Simulation summary

* CaScCo4 in F-43m: r2SCAN volume of the conventional unit cell 349.7 Å³, number of atoms in the cell 24
* yttrium scandium gallium oxide (Y₃ScGa₄O₁₂) in Pm, No. 6: r²SCAN+D3(BJ) volume of the conventional unit cell (20 atoms) 213.0 Å³, volume per atom 10.65 Å³